HfC (space group Fm-3m), on the lattice of TaC | GGA-PBEsol | electron-phonon coupling constant λ 0.137 | electron mean free path at 300 K 36.50 nm
Li2Ag5F12 (space group Pnnn) | r2SCAN meta-GGA | D_calc 5.04 g/cm3 | energy relative to the most stable decomposition products 46 meV atom⁻¹ | cohesive energy (E_coh) 3.15 eV per atom
B1 BaS | GGA-PBE | conduction-band effective mass 0.44 mₑ
La2I2Br (space group C2/m) | HSE06 hybrid DFT | theoretical VBM–CBM gap 0.7 eV
LaRhH3 (space group Pm-3m) | anisotropic Eliashberg theory in r²SCAN | Tc within anisotropic Migdal-Eliashberg theory at the r2SCAN level 3.0 K
K2LiCrCl6 (space group P-3m1) | r²SCAN+U | D_calc 2.35 g/cm3 | energy relative to the most stable decomposition products -9 meV atom⁻¹
Y2O2Se (space group P-3m1) | r²SCAN, of the electrons alone, at long wavelengths | index of refraction 2.251 | n_max − n_min 0.000
CaMgGe (space group Pnma) | GGA-PBE | D_calc 3.22 g/cm3 | cohesive energy (E_coh) 2.95 eV per atom | density of states at the Fermi level 0.04 per eV per atom
Cs4OCl2 (space group C2/m) | the Bethe-Salpeter equation (on r²SCAN's bands) | lowest singlet exciton binding energy from the Bethe–Salpeter equation 0.751 eV | singlet–triplet exchange splitting of the lowest exciton 21.5 meV
Cs2GeCl6 (space group Fm-3m) | LAK | theoretical E_g (direct) 2.882 eV
(001)-oriented rock-salt TiN surface, 8.5 Å thick | GGA-PBE | average distance from each atom to its closest neighbor 2.040 Å | geometric slab thickness excluding atomic radii 6.452 Å | minimum interatomic distance 1.962 Å
CaU4O13 (space group P-1), spin-restricted | r2SCAN meta-GGA | shear modulus μ 44 GPa | Young's modulus 111 GPa